First-principles data

1. orthorhombic BrCsI2Pb (Pnma): HSE06+D3 calculated least direct gap 2.37 eV
2. monoclinic Ba3O9PaPu2 (C2/m): HSE06 calculated least direct gap 0.92 eV